{"formula": "Cs4RbAuO2Se", "sg": "P4/mmm", "xc": "r2SCAN", "mean electron effective mass [electron masses]": 0.91}
{"formula": "K2AlH5", "sg": "P4/mmm", "xc": "r2SCAN", "mean electron effective mass [electron masses]": 0.50}
{"formula": "C12H20Cl2N2O2Pd", "sg": "P21", "xc": "r2SCAN+rVV10", "mean electron effective mass [electron masses]": 17.00}
{"formula": "Fr2K2OI2", "sg": "I4/mmm, tetragonal", "xc": "r2SCAN", "mean electron effective mass [electron masses]": 0.32}
{"formula": "Na2Np2O7", "sg": "P21/c", "xc": "r2SCAN", "mean electron effective mass [electron masses]": 1.80}
{"formula": "Tl2Ca3Cl8", "sg": "C2/m, monoclinic", "xc": "r2SCAN+rVV10", "mean electron effective mass [electron masses]": 2.10}
{"formula": "Nb4CoIr3Pb4", "sg": "P-43m, cubic", "xc": "r2SCAN", "mean electron effective mass [electron masses]": 0.28}
{"formula": "Na6PoO6", "sg": "R-3, rhombohedral", "xc": "r2SCAN", "mean electron effective mass [electron masses]": 0.49}
{"formula": "Na6OBr4", "sg": "R-3c", "xc": "r2SCAN", "mean electron effective mass [electron masses]": 0.36}
{"formula": "CuAsOSe", "sg": "P2_1, monoclinic", "xc": "r2SCAN", "mean electron effective mass [electron masses]": 1.10}
{"formula": "KBa2Ga2F11", "sg": "I4/mmm, tetragonal", "xc": "r2SCAN", "mean electron effective mass [electron masses]": 0.60}
{"formula": "Li2CuF6", "sg": "Pnnm, orthorhombic", "xc": "r2SCAN", "mean electron effective mass [electron masses]": 24.00}
{"formula": "C30H30O4", "sg": "P-1, triclinic", "xc": "r2SCAN+rVV10", "mean electron effective mass [electron masses]": 17.00}
{"formula": "CaPdF4", "sg": "I-4m2, tetragonal", "xc": "r2SCAN", "mean electron effective mass [electron masses]": 2.20}
{"formula": "ilmenite-type LiNbO3", "xc": "vdW-DF-cx", "remark": "doubtful", "mean electron effective mass [electron masses]": 2.13}
{"formula": "Cs2KPuO5", "sg": "Immm, orthorhombic", "xc": "r2SCAN", "mean electron effective mass [electron masses]": 5.50}